ordered TiPtSn0.5Ge0.5 [Pm, monoclinic] was studied in DFT (r2SCAN), where its theoretical Eg equals 1.00 eV. a film of tetragonal zirconia(100) on cubic indium antimonide (110) was studied in r2SCAN+rVV10 with HSE06 band edges, where its valence band step from InSb to ZrO2 equals -3.53 eV and its conduction band step from InSb to ZrO2 equals 2.08 eV. Within DFT (r2SCAN), CuInGa [P4/nmm] is found to have a cell volume per atom of 18.4 Å^3/atom. WSeTe/WTeSe bilayer was studied in r2SCAN+rVV10, where its binding energy between the layers equals 17.79 meV Å⁻², its interlayer distance equals 3.721 Å and its interface dipole equals -0.095 eV. Within DFT (r2SCAN), Y4InSn3 [Pmm2, orthorhombic] is found to have a bulk modulus B of 68 GPa. Within DFT-PBEsol, RbNaSe [P4/nmm, tetragonal] (remark: without LO-TO splitting) is found to have a highest-frequency Γ mode without LO–TO splitting of 197 cm⁻¹. Within DFT (r2SCAN), Ba4Cu3Ge20 [Pm-3n, cubic] is found to have a bulk modulus B of 65 GPa. Within DFT (r2SCAN), PaFeAsN [P4/nmm, tetragonal] is found to have a principal component of the electric field gradient at the iron site of 1.68 ×10²¹ V/m², an EFG asymmetry (Fe) of 0.00, a principal component of the electric field gradient at the arsenic site of -0.17 ×10²¹ V/m², an EFG asymmetry (As) of 0.00, an As quadrupolar coupling constant CQ (absolute value) of 1.31 MHz and a highest nuclear quadrupole resonance frequency of arsenic of 0.655 MHz.